Simulation summary

At the PET-MAD-S 1.6 (machine-learned potential) level, MgPtAs$_2$ (R3m, #160) shows a cell volume V (hexagonal axes, Z = 3) of 288.2 Å³.

According to OFR2, AgSb$_2$ (P$\bar{3}$m1, #164) has a cell volume V of 74.25 Å³ and a number of formula units Z of 1.

At the r²SCAN+rVV10 level, GdMg$_5$Bi$_4$ (P$\bar{3}$m1, #164) shows a cell volume V (Z = 1) of 284.2 Å³ and a volume per atom of 28.42 Å³.

According to r²SCAN+D4, As$_2$Te$_2$Se (Cm, #8) has a cell volume V of 341.3 Å³, a number of formula units Z of 2 and a volume per atom of 34.13 Å³.

At the MACE-MPA-0 (machine-learned potential) level, In$_3$Ga$_2$As$_4$P (Cm, #8) shows a cell volume V of 532.9 Å³, a number of atoms in the cell of 20 and a volume per atom of 26.64 Å³.

At the r2SCAN meta-GGA level, Pt$_4$SeS$_3$ (I$\bar{4}$2m, #121) shows a cell volume V of 310.2 Å³, a number of formula units Z of 2 and a volume per atom of 19.39 Å³.

According to r²SCAN+U, CuMg$_{14}$CdO$_{16}$ (Pmmm, #47) has a cell volume V (32 atoms) of 307.2 Å³.

According to MACE-MPA-0+D3(BJ) (machine-learned potential), Cd$_4$HgTe$_5$ (Imm2, #44) has a cell volume V (20 atoms) of 702.9 Å³.